orthorhombic CaMoO3; r2SCAN+U; energy relative to competing phases: -17 meV atom⁻¹
Ag1 Cu1 Ga1 In1 Te4 in #82, gallium-on-indium antisite, defect formation energy minimized over growth conditions; r2SCAN+rVV10 with HSE06 band edges; formation energy with the Fermi level at midgap: 0.05 eV
B4 Ga3 La1 O12 in #155; r2SCAN meta-GGA; band-gap shift per unit pressure: 37.2 meV/GPa; calculated band gap volume deformation potential: -6.63 eV; calculated direct-gap volume deformation potential a_V: -6.41 eV; bulk modulus: 178 GPa
CdC6O4Cl2·3H2O in #15, electron transport; r2SCAN with spin–orbit coupling (remark: The undoped crystal's own electrons and holes change the coefficient by 10 μV/K or more up to 10¹⁸ per cm³ at 900 K, and the second set's often at heavier doping and lower temperature too. Those values hang on the gap, and on giving electrons and holes the same relaxation time. r2SCAN usually makes a gap too narrow. HSE06 gives these bands a gap of 2.11 eV; The electrons are so heavy that they may hop rather than move in bands, which the calculation assumes); maximum PF/τ at 300 K: 5.4 ×10¹⁰ W/(m K² s); maximum PF/τ at 600 K: 4.9 ×10¹⁰ W/(m K² s); maximum PF/τ at 900 K: 3.9 ×10¹⁰ W/(m K² s)
lanthanum yttrium nitride (La4YN5) in #79; r2SCAN meta-GGA; phonon band center: 225 cm^-1; Θ_D from the first moment of the phonon DOS: 431 K; ZPVE: 41.8 meV atom⁻¹; c_V(298 K): 0.310 J/g·K
C26H20B2F8N8Pd in #2; r2SCAN+rVV10; conduction-band density-of-states effective mass: 12 m_e; effective density of states in the conduction band at 300 K: 1.1e+21 cm^-3; energy separation between the two lowest conduction bands: 0.00 eV; m_h: 2.3 m_e; effective hole mass for density of states calculations: 3.3 m_e; VB effective density of states at 300 K: 1.5e+20 cm^-3
Chevrel-phase TlMo6S8, (10-11) surface, S termination above Mo; r2SCAN meta-GGA; workfunction: 5.3 eV
Ca2GaSn2 intermetallic in #12; r2SCAN meta-GGA; Ga–Sn nearest-neighbor distance: 2.79 Å; Ca–Sn nearest-neighbor distance: 3.18 Å; Ca–Ga nearest-neighbor distance: 3.22 Å